Crystal	Space group	Method	Bulk modulus [GPa]
hexagonal Mn3Zr2Si	P63/mmc, No. 194	r²SCAN	87